## Cs2ZnCl4(100) surface (#62), top layer Cl, then Cs
r2SCAN+rVV10 results
perpendicular relaxation of the outermost chlorine atoms away from the slab's central plane: -0.09 Å

## tetragonal Rb2KScF6(112) surface, top layer 2 F, then F
r2SCAN meta-GGA results
perpendicular relaxation of the outermost fluorine atoms away from the slab's central plane: -0.26 Å

## AgNb2PS10 (C2/c), (110) surface, ending in S over AgS3, P, Ag and S
r2SCAN+rVV10 results
perpendicular relaxation of the outermost sulfur atoms away from the slab's central plane: 0.06 Å

## Y3As2Te(0001) surface (#164), top layer a half-occupied layer of Te, then Y
r2SCAN+rVV10 results
perpendicular relaxation of the outermost tellurium atoms away from the slab's central plane: -0.04 Å

## tetragonal trirutile CrTa2O6(110) surface, top layer 3 O, then Cr2Ta4O6
r2SCAN meta-GGA results
perpendicular relaxation of the outermost oxygen atoms away from the slab's central plane: -0.03 Å

## Cu2GaF6(100) surface (#58), top layer 2 F, then F
r2SCAN meta-GGA results
perpendicular relaxation of the outermost fluorine atoms away from the slab's central plane: -0.37 Å

## Pr3RuI3(001) surface (#11), top layer 2 I, then Pr
r2SCAN+rVV10 results
perpendicular relaxation of the outermost iodine atoms away from the slab's central plane: 0.03 Å

## Na6MnO4(10-10) surface (#186), top layer Na, then 2 Na
r2SCAN+U results
perpendicular relaxation of the outermost sodium atoms away from the slab's central plane: 0.03 Å

## NiRhF6 (R-3), (01-12) surface, ending in half a plane of F over 2 F and NiRh
r2SCAN meta-GGA results
perpendicular relaxation of the outermost fluorine atoms away from the slab's central plane: 0.01 Å

## Ca2ZnSi3(001) surface (#69), top layer a half-occupied layer of Ca, then 2 Si
r2SCAN meta-GGA results
perpendicular relaxation of the outermost calcium atoms away from the slab's central plane: -0.11 Å

## ordered ZnTe0.5Se0.5(110) surface (#122), top layer Zn, then TeSe
r2SCAN+rVV10 results
perpendicular relaxation of the outermost zinc atoms away from the slab's central plane: -0.56 Å

## Ti2Cu3(101) surface (#139), top layer a half-occupied layer of Cu, then Cu and Ti
r2SCAN meta-GGA results
perpendicular relaxation of the outermost copper atoms away from the slab's central plane: -0.03 Å

## Hf5CN4(0001) surface (#166), top layer a half-occupied layer of Hf, then N, Hf, N and Hf
r2SCAN meta-GGA results
perpendicular relaxation of the outermost hafnium atoms away from the slab's central plane: -0.18 Å

## La2CuS4(11-1) surface (#14), top layer S, then Cu (out of CuS), S (out of CuS), S, La, S, La and S
r2SCAN meta-GGA results
perpendicular relaxation of the outermost sulfur atoms away from the slab's central plane: -0.76 Å